## Mo4Ru (R-3m, no. 166)
r²SCAN results
transport spin polarisation Pt (negative for minority spin): 0.00 %
ħω_p (minimum over directions): 6.33 eV
maximum plasma frequency over all directions: 6.63 eV
ρλ figure of merit: 6.5 10⁻¹⁶ Ω m²
ρ × λ (best axis): 6.2 10⁻¹⁶ Ω m²
ρ0λ along the worst transport axis: 7.3 10⁻¹⁶ Ω m²